First-principles data

* Nb₂O₅ (diniobium pentoxide) (Pbam): PBE conventional cell volume (Z = 2) 248.4 Å³
* α-titanium (P6₃/mmc): GFN1-xTB (tight binding) volume of the conventional unit cell 36.45 Å³, number of atoms in the cell 2
* Y₂SbO₂ (I4/mmm): MS1 volume of the conventional unit cell 197.4 Å³, number of formula units Z 2
* alpha-caesium lead triiodide: r²SCAN cell volume V (Z = 1) 255.9 Å³